Simulation summary

compound; space group; system; method; result
ScV2; P6/mmm; -; GGA-PBEsol; "D(E) averaged from about 0.2 eV below to about 0.2 eV above EF 1.048 states/eV per atom; average Fermi velocity 2.672 10⁵ m/s; GH 43.44 GPa; polycrystalline Young's modulus (Hill) 116.9 GPa; elastic constant C11 201.7 GPa; elastic constant C12 107.9 GPa"
Mn2CrS3; C2/c; -; HSE; calculated minimum direct band gap 1.94 eV
hexagonal TaMoSi (tantalum molybdenum silicide); P-62m, no. 189; Re_Mo center, 1/9 substitution; GGA-PBEsol; D(E) averaged from about 0.4 eV below to about 0.4 eV above EF 0.330 states/eV per atom
BiTlF6; Fm-3m; +1.2% uniaxial strain along [001]; HSE; volume per atom 22 Å³ per atom
rhombohedral Sc-Au-Zn compound ScAu6Zn8; R-3, no. 148; -; r²SCAN; "3d orbital population per Sc atom (occupied states) 2.0; band center ε_3d − EF of occupied Sc states -2.88 eV; 5d orbital population per Au atom (occupied states) 9.7; band center ε_5d − EF of occupied Au states -5.24 eV; 3d orbital population per Zn atom (occupied states) 10; band center ε_3d − EF of occupied Zn states -7.50 eV"
rhombohedral Sr4TaO6 (strontium tantalum oxide); R-3c, no. 167; -; r²SCAN; volume per atom 15 Å³ per atom
P63/mmc Ti(10-11) on P42/mnm RuO2(101); -; -; r²SCAN+rVV10; "W_sep 7.11 J m-2; shortest nearest-neighbour distance across the interface 1.84 angstrom; ΔΦ (Ti relative to RuO2) -1.49 eV"
hexagonal Mn3Fe2Si3 (manganese iron silicide); P63/mcm, no. 193; -; r²SCAN; "pressure shift rate of the highest-frequency vibrational mode 4.8 cm-1/GPa; γi of the highest-frequency mode 1.80; minimum mode Grüneisen parameter γ_min (ω ≥ 50 cm-1) 1.2; modulus of volume elasticity 160 GPa"
triclinic Mn-Ni-Zn compound MnNi4Zn; P-1, no. 2; -; r²SCAN; "volume magnetization μ0M 0.98 T; spin polarization at the Fermi level -48 %"
monoclinic Ag1 Ge1 Te4; P21/m, no. 11; -; r²SCAN+rVV10; DOS at EF with SOC 0.39 per eV per atom
hexagonal Br1 C2 Cl1 S1 Sc4; P63mc, no. 186; -; HSE; calculated minimum direct band gap 1.66 eV
orthorhombic dibismuth triselenide; -; strained +1.5% in shear between [010] and [001]; r²SCAN; "mean nearest-neighbour distance 2.767 angstrom; smallest first-neighbour distance of selenium 2.714 angstrom; first-shell Se bond distance (max.) 3.241 angstrom"